Calculated properties

At the PET-OMat-S (machine-learned potential) level, CaLaRu₄P₄ [Cmmm, orthorhombic] shows a mean atomic volume of 17.1 A^3/atom. At the HSE06 + spin-orbit coupling level, electron carriers in cubic zirconium vanadate [Pa3̄, cubic] shows a peak τ-scaled power factor σS²/τ at 300 K of 11 ×10¹⁰ W/(m K² s), a peak τ-scaled power factor σS²/τ at 600 K of 28 ×10¹⁰ W/(m K² s) and a peak τ-scaled power factor σS²/τ at 900 K of 41 ×10¹⁰ W/(m K² s). At the r²SCAN+rVV10 level, Fm-3m NaH(100) on C2/m Lu2Si2O7(110) shows a work per unit area to separate the interface into two free surfaces of 0.83 J m⁻², a d_min (film–substrate) of 2.22 Å and a potential step due to the interface dipole of -1.21 eV. According to r²SCAN+U, K2CuF4 [Cmce] has a principal component of the electric field gradient at the potassium site of -0.90 ×10²¹ V/m², a (V_xx − V_yy)/V_zz at the K site of 0.00, a modulus of the potassium nuclear quadrupole coupling e²Qq/h of 1.32 MHz, a highest NQR transition frequency for K of 0.659 MHz, a principal component of the electric field gradient at the copper site of -22.6 ×10²¹ V/m² and a (V_xx − V_yy)/V_zz at the Cu site of 0.10. At the r²SCAN+rVV10 level, C₁₂H₁₄Cl₂I₄N₂Pb [P2₁/c, monoclinic] shows a principal component of the electric field gradient at the chlorine site of 35.0 ×10²¹ V/m², a (V_xx − V_yy)/V_zz at the Cl site of 0.13, a modulus of the chlorine nuclear quadrupole coupling e²Qq/h of 69.1 MHz and a highest NQR transition frequency for Cl of 34.7 MHz. According to AM05+U, åkermanite-type Sr₂CuSi₂O₇ has a magnetization M of 0.08 μB per atom. At the r2SCAN level, the (001) surface plane of Mn₂Sb₃Te [Pm, monoclinic] (Sb-terminated, with Mn beneath) shows a work function of 4.76 eV. According to r²SCAN+U, Mn₂InGaO₆ [R3, rhombohedral] has a bulk/shear modulus ratio of 2.43, a speed of longitudinal sound waves of 6.97 km/s, a transverse sound velocity of 3.59 km/s, a mean acoustic wave velocity of 4.02 km/s, a Θ_D of 543 K and a κ_L,min of 1.6 W/m·K. According to r²SCAN+rVV10, the Be(0001)/ZrO₂(101) (tetragonal zirconia type) interface has an interfacial spacing d of 0.79 Å. At the r2SCAN level, face-centered cubic lead shows a Fermi-level density of states of 0.49 per eV per atom. According to r²SCAN with HSE06 band edges, interstitial F in cesium hexafluoroantimonate [R3̄, rhombohedral] (at the defect's most favorable μ limit) has an E_form (E_F at midgap) of 1.82 eV. At the r2SCAN level, Tc2Ru5Ir [Amm2] shows a d_NN(Tc–Ru) of 2.65 Å and a d_NN(Tc–Ir) of 2.67 Å. At the PBEsol level, NbV₂SiC₄ [P3m1, trigonal] shows a mean atomic volume of 11.6 A^3/atom. According to HSE06+D3, a sheet of In4Ga2Te3Se3 [Cm] (1 layer) has a calculated direct gap E_g,dir of 1.886 eV. At the TPSS level, Sc₃GeN₂ [P6₃/mmc, hexagonal] (external pressure of 6 GPa) shows a N(E) within ~0.4 eV of E_F of 0.196 states/eV per atom. According to r²SCAN+rVV10 with HSE06 band edges, a TaB₂(0001) contact to InSe(0001) [P6₃/mmc] (remark: this method failed a lab check: a barrier's change between two metals on one substrate) has a barrier height Φ_Bn of 0.52 eV and a barrier height Φ_Bp of 0.60 eV.